Within the RPA on formation and cohesion (on r2SCAN's orbitals), HfZr2C3 in P-3m1 (remark: from hcp Zr) is found to have an ACFDT-RPA formation energy of -1.03 eV atom⁻¹.